First-principles data

PtCu15 (space group P-6m2); LDA; density of states within about 0.4 eV of the Fermi level 0.350 states/eV per atom
Hf2Mn3Ga (space group P6_3/mmc, no. 194); PBEsol; density of states within about 0.4 eV of the Fermi level 0.996 states/eV per atom; shear modulus (Hill average) 91.26 GPa; Young's modulus (Hill average) 236.9 GPa; elastic constant C11 319.2 GPa; elastic constant C12 141.1 GPa; elastic constant C13 122.1 GPa
In6Sb2SeS3 (space group Amm2); TM; density of states within about 0.4 eV of the Fermi level 0.318 states/eV per atom
Hf2TiVO8 (space group Pmmm, no. 47), Sb substituting for Hf (Sb_Hf) (site 1 of 2), substitution level 1/6; HSE06; density of states within about 0.4 eV of the Fermi level 0.000 states/eV per atom; net spin moment of the cell 4 μB; largest spin moment on one atom 1.517 μB
WSTe (space group F-43m, no. 216); PBEsol; density of states within about 0.4 eV of the Fermi level 0.631 states/eV per atom
Ta2Co (space group I4/mcm, no. 140), Pb substituting for Co (Pb_Co), substitution level 1/8; PBEsol; density of states within about 0.4 eV of the Fermi level 0.940 states/eV per atom
NbPt (space group P4/mmm, no. 123), neutral interstitial H (H_i), 32-atom supercell; BEEF-vdW; density of states within about 0.4 eV of the Fermi level 0.625 states/eV per atom